DFT results

ScMnTlTe3 (Cmcm) | r²SCAN+rVV10 | magnetic moment per formula unit 0.00 μB
TiLa2N3 (Immm) | r2SCAN | total magnetic moment 0.00 μB/formula unit
Au2Mn2O5 (P2/m) | r²SCAN+U | magnetic moment 7.05 μB per formula unit
Fe2HgS2 (I4/mmm) | PBEsol | total spin moment 0.00 μB/formula unit
CoFe7 (R-3m) | SCAN+rVV10 | magnetic moment per formula unit 20.09 μB
RbGeICl2 (Cm) | r²SCAN+rVV10 | total magnetic moment 0.00 μB/formula unit
AlCoFe6 (Cmmm) | r2SCAN | total magnetization 17.6 μB per formula unit
SnSc2S (R-3m) | PBE | total magnetic moment 0.00 μB/formula unit
RuGaSrO5 (C2/c) | r2SCAN | total magnetic moment per formula unit 0.00 Bohr magnetons
Th2LaON3 (Pnma) | r²SCAN+rVV10 | net magnetic moment 0.00 μB per formula unit
Sn2Si (P-3m1) | r2SCAN | magnetic moment 0.00 μB/formula unit
Pt3Zr (P63/mmc) | r²SCAN+rVV10 | net magnetic moment 0.00 μB/formula unit
Au2NbTi3C2 (P3m1) | r2SCAN | net magnetic moment 0.00 μB/formula unit
VLiK2S4 (Fddd) | PBE | net moment per formula unit 0.00 μB
SbP3O9 (Cc) | r2SCAN | total magnetic moment 0.00 μB/formula unit
CoSr3N3 (Cmcm) | r2SCAN | total magnetic moment 0.00 μB/formula unit
MoCrSe4 (Pm) | r²SCAN+rVV10 | total magnetic moment 0.00 μB/formula unit
Ru6Mn2NbTa3 (I4mm) | PBEsol+SOC (remark: another spin order may be lower) | net magnetic moment 8.74 μB/formula unit
AuMn (Pm-3m) | PBEsol (remark: not the ground state) | total magnetic moment 4.03 μB per formula unit
TaFeAcSrO6 (P1) | r²SCAN+U | total magnetization 0.00 μB per formula unit
Cu2BiGdO2Se2 (P4mm) | r2SCAN | total spin moment 0.00 μB/formula unit
BaFe2O4 (P-62m) | r²SCAN+U | total magnetic moment 0.00 μB/formula unit
SnMnAg2 (Fm-3m) | PBE (remark: another spin order may be lower) | net moment 4.19 μB/formula unit
HoFeO3 (Pnma) | r²SCAN+U (remark: 4f moments left out) | total magnetization 0.00 μB per formula unit
TlKC4 (P-3m1) | r2SCAN | total magnetic moment 0.00 μB/formula unit
Sc2Mg2Te5 (Cm) | r2SCAN | total spin moment 0.00 μB/formula unit
Os5Hf3Sc4 (P3m1) | r2SCAN | net moment 0.00 μB/formula unit
AlTa5C4 (R-3m) | r2SCAN | net moment per formula unit 0.00 μB
OsCuCl6 (C2/m) | r²SCAN+U+rVV10 | magnetic moment 0.00 μB per formula unit
MoZrGe (Pnma) | r2SCAN | total magnetic moment 0.00 μB/formula unit
GaTb3Ca2Si2 (Cmcm) | r2SCAN (remark: 4f moments left out) | net moment per formula unit 0.00 μB
Zn4MgSm (F-43m) | PBE (remark: 4f moments left out) | total spin moment 0.00 μB/formula unit